Computed values

crystal  symmetry  system  functional  remark  surface energy [J/m²]
ThCr2Si2-type CeNi2As2  -  (1 0 3) facet  r2SCAN  -  0.72
Fe(IO3)3  P63, #173  (10-10) facet, O-terminated, with O, I and O beneath  r2SCAN  -  0.44
lithium magnesium hydride (LiMgH3)  R3c, #161  (11-23) facet  r2SCAN  -  0.64
V2Mo  I4/mmm  (213) surface  r2SCAN  -  3.02
intermetallic Fe2CoPdNi2  C2/m, #12  (1 0 0) facet, 7.5 Å film  PBEsol  -  2.36
intermetallic Pd5Ni  P4/mmm, #123  (1 0 1) facet, 10.6 Å film  HISS  doubtful: it includes the strain energy of another functional's geometry  1.21
holmium thallium carbide (Ho6Tl2C)  Fm-3m, #225  (1 0 0) facet  r2SCAN  -  1.08
Ba3Fe4Pd2As6  I4/mmm  (105) surface  r2SCAN  -  0.72